Simulation summary

Formula; Symmetry; Case; Method; Remark; Result
tetragonal La2Pd2AsPO2; No. 99; at 600 kelvin; r2SCAN; "metallic, and in good metals electrons carry most of the heat; the lattice part leaves out scattering by electrons, so may be too high"; "lattice thermal conductivity κL of an individual 100 nm crystallite along the a axis 1.8 W/mK; lattice thermal conductivity κL of an individual 100 nm crystallite along the b axis 1.8 W/mK; phonon thermal conductivity in the c direction inside one 100 nm grain 0.52 W/mK"
monoclinic Sb2Se3; No. 11; -; HSE06 with spin–orbit coupling; -; "intrinsic electrical conductivity divided by the relaxation time at 600 K 0.053 ×10¹⁸ per Ω m s; intrinsic electrical conductivity divided by the relaxation time at 900 K 0.36 ×10¹⁸ per Ω m s"
orthorhombic LiAsF6·H2O; No. 74; -; r2SCAN; -; "u_rms(Li) along a at 298 K 0.137 Å; rms displacement u_rms of Li along [010] at T = 298 K 0.142 Å; 298 K rms displacement ⟨u_c²⟩^(1/2) of lithium atoms 0.156 Å; u_rms(H) along a at 298 K 0.216 Å; rms displacement u_rms of H along [010] at T = 298 K 0.194 Å; 298 K rms displacement ⟨u_c²⟩^(1/2) of hydrogen atoms 0.213 Å"
tetragonal SnO(001)/tetragonal AlInAs2(001) [zincblende (100)] stack; -; -; r²SCAN+rVV10; -; "work of interfacial separation 0.27 J/m^2; shortest film–substrate distance 3.37 Å; potential step due to the interface dipole -0.49 eV"
tetragonal ordered Ba0.5Sr0.5S; No. 123; -; r²SCAN+rVV10; -; "ratio of bulk modulus to shear modulus 1.65; longitudinal sound velocity 4.76 km/s; S-wave velocity VS 2.76 km/s; vm 3.06 km/s; Debye temperature (ΘD) 293 K; amorphous limit of the lattice thermal conductivity 0.59 W/mK"
NbVC2; R-3m; -; r2SCAN; -; "ratio of absorption cross-section to particle volume for a small sphere suspended in water at wavelengths of 400 to 700 nm 13 μm²/μm³; ratio of absorption cross-section to particle volume for a small sphere suspended in water at wavelengths of 700 to 1350 nm 6.9 μm²/μm³"
tetragonal NaAgSe; No. 129; -; r²SCAN shifted to the HSE06 gap; -; "calculated absorption onset energy minus bandgap 0.03 eV; direct absorption onset at α = 10 μm⁻¹ 2.53 eV; coefficient of direct absorption for 589 nm light 6.8 per μm; ideal solar cell efficiency η (thickness L = 0.5 μm, direct absorption) 29.2 %"
orthorhombic Mn2AmCmO6; No. 31; -; r²SCAN+U; -; "electric field gradient (EFG) Vzz at manganese nuclei -0.80 ×10²¹ V/m²; Mn quadrupolar asymmetry parameter ηQ 0.47; magnitude of e²qQ/h at the Mn site 6.36 MHz; highest nuclear quadrupole resonance frequency of manganese 1.84 MHz"
tetragonal MgZrIrCo; No. 129; -; optB86b-vdW+SOC; doubtful: it includes the strain energy of another functional's geometry; energy relative to the F-43m ordering 29.95 meV/atom
tetragonal Y2MgGa; No. 123; -; r2SCAN; metallic, and in good metals electrons carry most of the heat; "ratio of bulk modulus to shear modulus 1.66; longitudinal sound velocity 4.70 km/s; S-wave velocity VS 2.72 km/s; vm 3.02 km/s; Debye temperature (ΘD) 307 K; amorphous limit of the lattice thermal conductivity 0.66 W/mK"
triclinic Li3VO4·8H2O; No. 1; -; r2SCAN; -; "powder d_eff 0.99 pm/V; maximum SHG coefficient d for parallel pump and harmonic polarizations 1.55 pm/V; Miller's delta 0.380 pm/V"
La4CuZn3; P4/mmm; -; r2SCAN; -; "R(450 nm) 63 %; R(550 nm) 61 %; R(633 nm) 57 %; R(650 nm) 57 %"